Formula, Space group, System, Functional, Remark, Result
HoBi2O4Br, No. 123, n-type conduction, HSE, -, thermoelectric power at 600 K and a carrier density of 1e+18 cm⁻³ -418 μV K⁻¹; thermoelectric power at 600 K and a carrier density of 1e+19 cm⁻³ -227 μV K⁻¹; thermoelectric power at 600 K and a carrier density of 1e+20 cm⁻³ -78 μV K⁻¹
ordered HgSe0.2S0.8, No. 156, n-type conduction, r²SCAN with spin–orbit coupling, "The undoped crystal's own electrons and holes change the coefficient by 10 μV/K or more up to 10¹⁹ per cm³ at 300 K, up to 10¹⁹ at 600 K and up to 10¹⁹ at 900 K, and the second set's often at heavier doping and lower temperature too. Those values hang on the gap, and on giving electrons and holes the same relaxation time. r2SCAN can close a real gap", thermoelectric power at 600 K and a carrier density of 1e+18 cm⁻³ -90 μV K⁻¹; thermoelectric power at 600 K and a carrier density of 1e+19 cm⁻³ -96 μV K⁻¹; thermoelectric power at 600 K and a carrier density of 1e+20 cm⁻³ -42 μV K⁻¹
Ba5Bi2O10, No. 9, n-type conduction, HSE06 with spin–orbit coupling, -, thermoelectric power at 600 K and a carrier density of 1e+18 cm⁻³ -519 μV K⁻¹; thermoelectric power at 600 K and a carrier density of 1e+19 cm⁻³ -322 μV K⁻¹; thermoelectric power at 600 K and a carrier density of 1e+20 cm⁻³ -140 μV K⁻¹; thermoelectric power at 600 K and a carrier density of 1e+21 cm⁻³ -18 μV K⁻¹
SrHfTeO6, No. 163, p-type transport, HSE06 with spin–orbit coupling, -, thermoelectric power at 600 K and a carrier density of 1e+18 cm⁻³ 795 μV K⁻¹; thermoelectric power at 600 K and a carrier density of 1e+19 cm⁻³ 596 μV K⁻¹; thermoelectric power at 600 K and a carrier density of 1e+20 cm⁻³ 398 μV K⁻¹; thermoelectric power at 600 K and a carrier density of 1e+21 cm⁻³ 204 μV K⁻¹
RbScCr2O8, C2/m, electrons, HSE06 with spin–orbit coupling, -, thermoelectric power at 600 K and a carrier density of 1e+18 cm⁻³ -677 μV K⁻¹; thermoelectric power at 600 K and a carrier density of 1e+19 cm⁻³ -479 μV K⁻¹; thermoelectric power at 600 K and a carrier density of 1e+20 cm⁻³ -285 μV K⁻¹; thermoelectric power at 600 K and a carrier density of 1e+21 cm⁻³ -126 μV K⁻¹
PbCdOCl2, No. 14, n-type conduction, r²SCAN with spin–orbit coupling, -, thermoelectric power at 600 K and a carrier density of 1e+18 cm⁻³ -691 μV K⁻¹; thermoelectric power at 600 K and a carrier density of 1e+19 cm⁻³ -493 μV K⁻¹; thermoelectric power at 600 K and a carrier density of 1e+20 cm⁻³ -299 μV K⁻¹; thermoelectric power at 600 K and a carrier density of 1e+21 cm⁻³ -120 μV K⁻¹
BiSb3Te6, No. 160, p-type transport, r²SCAN with spin–orbit coupling, "The undoped crystal's own electrons and holes change the coefficient by 10 μV/K or more up to 10¹⁹ per cm³ at 300 K, up to 10¹⁹ at 600 K and up to 10²⁰ at 900 K, and the second set's often at heavier doping and lower temperature too. Those values hang on the gap, and on giving electrons and holes the same relaxation time. r2SCAN usually makes a gap too narrow. HSE06 gives these bands a gap of 0.13 eV", thermoelectric power at 600 K and a carrier density of 1e+18 cm⁻³ 91 μV K⁻¹; thermoelectric power at 600 K and a carrier density of 1e+19 cm⁻³ 148 μV K⁻¹; thermoelectric power at 600 K and a carrier density of 1e+20 cm⁻³ 166 μV K⁻¹
CaBi2Te4, No. 166, p-type transport, HSE06 with spin–orbit coupling, -, thermoelectric power at 600 K and a carrier density of 1e+18 cm⁻³ -47 μV K⁻¹; thermoelectric power at 600 K and a carrier density of 1e+19 cm⁻³ 214 μV K⁻¹; thermoelectric power at 600 K and a carrier density of 1e+20 cm⁻³ 125 μV K⁻¹